ordered Ge0.5Si0.5F3 (space group Fmmm) by r²SCAN+rVV10 -> effective mass of electrons in the layer plane 1.9 m_0, m*_DOS (electrons) 5.1 m_0, conduction-band effective DOS at 300 K 2.9e+20 cm^-3, energy distance from the lowest conduction band to the next 1.63 eV, effective mass (holes) 1.6 m_0, hole effective mass parallel to the layers 1.1 m_0
Sr(H2S)(SH)2 (space group Pmc2_1) by r²SCAN+rVV10 -> effective mass of electrons in the layer plane 1.4 m_0, m*_DOS (electrons) 1.0 m_0, conduction-band effective DOS at 300 K 2.5e+19 cm^-3, energy distance from the lowest conduction band to the next 0.47 eV, effective mass (holes) 5.3 m_0, hole effective mass parallel to the layers 4.2 m_0
NaCrGeSe3 (space group P2_1/m) by r²SCAN+rVV10 -> effective mass of electrons in the layer plane 1.0 m_0, m*_DOS (electrons) 1.9 m_0, conduction-band effective DOS at 300 K 6.5e+19 cm^-3, separation between the lowest conduction band and the next one of the same spin 0.08 eV, separation between the spin-up and spin-down conduction band minima 0.59 eV, effective mass (holes) 0.73 m_0
YTeI (space group Pmmn) by r²SCAN+rVV10 -> effective mass of electrons in the layer plane 0.65 m_0, m*_DOS (electrons) 1.5 m_0, conduction-band effective DOS at 300 K 4.6e+19 cm^-3, energy distance from the lowest conduction band to the next 0.00 eV, effective mass (holes) 0.56 m_0, hole effective mass parallel to the layers 0.37 m_0